Compound, Functional, ΔE vs. initial structure [eV]
"Si: silicon with 1 C and 2 Si added, structure 7fd82e", PBEsol, 0.91
"HfO2: monoclinic HfO2 with 2 N and 1 O added, structure 13e186", PBEsol, 0.32